First-principles data

At the r2SCAN+rVV10 and r2SCAN level, Zn$_{4}$Te$_{3}$Se (P-43m) shows an elastic constant (C11) of 77.5 GPa, an elastic constant (C12) of 44.5 GPa and an elastic constant (C44) of 35.3 GPa.
According to r²SCAN, AlYGeO$_{5}$ (Pbam) has an elastic constant (C11) of 286 GPa, an elastic constant (C12) of 130 GPa, an elastic constant (C13) of 117 GPa, an elastic constant (C22) of 375 GPa, an elastic constant (C23) of 126 GPa and an elastic constant (C33) of 387 GPa.
At the r2SCAN+U level, CoLaB$_{5}$O$_{10}$ (P2$_{1}$/c) shows an elastic constant (C44) of 98.1 GPa, an elastic constant (C55) of 87.5 GPa, an elastic constant (C66) of 93.7 GPa, an elastic constant (C15) of 39.8 GPa, an elastic constant (C25) of 5.0 GPa and an elastic constant (C35) of 4.1 GPa.
At the r2SCAN+rVV10 level, YBa$_{2}$Sb$_{2}$ (Ibam) shows an elastic constant (C11) of 37.3 GPa, an elastic constant (C12) of 30.7 GPa, an elastic constant (C13) of 27.7 GPa, an elastic constant (C22) of 55.0 GPa, an elastic constant (C23) of 14.1 GPa and an elastic constant (C33) of 64.3 GPa.
At the r2SCAN+U level, Cr$_{3}$In$_{2}$O$_{8}$ (C2/m) shows an elastic constant (C46) of -5.6 GPa.
According to r²SCAN, K2PbO2 (P-1) has an elastic constant (C11) of 57.9 GPa, an elastic constant (C12) of 14.7 GPa, an elastic constant (C13) of 18.2 GPa, an elastic constant (C22) of 36.3 GPa, an elastic constant (C23) of 14.6 GPa and an elastic constant (C33) of 34.6 GPa.
At the r2SCAN+rVV10 level, C3H4KN3OS3 (P-1) shows an elastic constant (C24) of -5.0 GPa, an elastic constant (C25) of 1.7 GPa, an elastic constant (C26) of -3.4 GPa, an elastic constant (C34) of 3.4 GPa, an elastic constant (C35) of -12.4 GPa and an elastic constant (C36) of -3.1 GPa.
At the r2SCAN+U level, AgCr(SO4)2 (C2/m) shows an elastic constant (C44) of 27.6 GPa, an elastic constant (C55) of 17.9 GPa, an elastic constant (C66) of 39.1 GPa, an elastic constant (C15) of -16.1 GPa, an elastic constant (C25) of -18.4 GPa and an elastic constant (C35) of -19.2 GPa.
At the r²SCAN level, Er2CuGe4O12 (P-1) shows an elastic constant (C45) of -11.8 GPa, an elastic constant (C46) of 4.0 GPa and an elastic constant (C56) of -1.1 GPa.
At the r²SCAN level, Ta$_{6}$C$_{5}$ (C2/m) shows an elastic constant (C11) of 508 GPa, an elastic constant (C12) of 160 GPa, an elastic constant (C13) of 174 GPa, an elastic constant (C22) of 513 GPa, an elastic constant (C23) of 191 GPa and an elastic constant (C33) of 501 GPa.
According to r2SCAN+rVV10, BiBa$_{8}$P$_{4}$ (C2/m) has an elastic constant (C11) of 35.9 GPa, an elastic constant (C12) of 15.3 GPa, an elastic constant (C13) of 9.9 GPa, an elastic constant (C22) of 33.2 GPa, an elastic constant (C23) of 9.7 GPa and an elastic constant (C33) of 25.0 GPa.
At the r²SCAN level, Ir$_{3}$Fe$_{2}$Y$_{2}$B$_{4}$ (Fmmm) shows an elastic constant (C44) of 91.6 GPa, an elastic constant (C55) of 111 GPa and an elastic constant (C66) of 58.4 GPa.
According to r²SCAN, Co2Al (P-3m1) has an elastic constant (C11) of 355 GPa, an elastic constant (C12) of 106 GPa, an elastic constant (C13) of 74.8 GPa, an elastic constant (C33) of 374 GPa, an elastic constant (C44) of 90.0 GPa and an elastic constant (C14) of -36.6 GPa.
At the r2SCAN+rVV10 level, C$_{15}$H$_{12}$N$_{4}$OS (P-1) shows an elastic constant (C24) of -1.1 GPa, an elastic constant (C25) of -0.3 GPa, an elastic constant (C26) of 2.8 GPa, an elastic constant (C34) of -2.4 GPa, an elastic constant (C35) of 3.1 GPa and an elastic constant (C36) of 2.0 GPa.
At the r²SCAN level, In$_{2}$BP$_{3}$O$_{12}$ (P6$_{3}$/m) shows an elastic constant (C11) of 130 GPa, an elastic constant (C12) of 14.9 GPa, an elastic constant (C13) of 46.7 GPa, an elastic constant (C33) of 128 GPa and an elastic constant (C44) of 25.9 GPa.
According to r²SCAN, YbGa2 (P63/mmc) has an elastic constant (C11) of 137 GPa, an elastic constant (C12) of 44.9 GPa, an elastic constant (C13) of 37.6 GPa, an elastic constant (C33) of 85.1 GPa and an elastic constant (C44) of 70.1 GPa.
According to r²SCAN, RbPO3 (P21/c) has an elastic constant (C44) of 21.8 GPa, an elastic constant (C55) of 15.0 GPa, an elastic constant (C66) of 14.1 GPa, an elastic constant (C15) of 1.4 GPa, an elastic constant (C25) of 7.4 GPa and an elastic constant (C35) of 2.8 GPa.
According to r2SCAN+rVV10, C19H20INO3 (P1) has an elastic constant (C45) of 0.4 GPa, an elastic constant (C46) of 0.7 GPa and an elastic constant (C56) of -1.0 GPa.
At the r²SCAN level, AgNi$_{4}$Y$_{2}$Ge$_{3}$ (P-4m2) shows an elastic constant (C11) of 188 GPa, an elastic constant (C12) of 77.5 GPa, an elastic constant (C13) of 121 GPa, an elastic constant (C33) of 165 GPa, an elastic constant (C44) of 42.9 GPa and an elastic constant (C66) of 29.6 GPa.
According to r²SCAN, V$_{2}$CuSe$_{4}$ (Pm) has an elastic constant (C11) of 120 GPa, an elastic constant (C12) of 42.3 GPa, an elastic constant (C13) of 35.1 GPa, an elastic constant (C22) of 95.3 GPa, an elastic constant (C23) of 39.4 GPa and an elastic constant (C33) of 109 GPa.
According to r²SCAN, Li6CuB4O10 (P1) has an elastic constant (C45) of -20.7 GPa, an elastic constant (C46) of -2.0 GPa and an elastic constant (C56) of -0.3 GPa.
At the r2SCAN+rVV10 level, C$_{6}$H$_{15}$ClN$_{2}$O (P2$_{1}$) shows an elastic constant (C11) of 36.0 GPa, an elastic constant (C12) of 18.2 GPa, an elastic constant (C13) of 5.3 GPa, an elastic constant (C22) of 23.3 GPa, an elastic constant (C23) of 5.2 GPa and an elastic constant (C33) of 18.5 GPa.
At the r2SCAN+rVV10 and r2SCAN level, ZnCdSe$_{2}$ (P3m1) shows an elastic constant (C11) of 83.0 GPa, an elastic constant (C12) of 46.4 GPa, an elastic constant (C13) of 40.7 GPa, an elastic constant (C33) of 110 GPa, an elastic constant (C44) of 16.1 GPa and an elastic constant (C14) of 0.3 GPa.
At the r²SCAN level, cesium chlorate (R3m) shows an elastic constant (C11) of 35.7 GPa, an elastic constant (C12) of 12.3 GPa, an elastic constant (C13) of 12.0 GPa, an elastic constant (C33) of 21.8 GPa, an elastic constant (C44) of 9.8 GPa and an elastic constant (C14) of -2.0 GPa.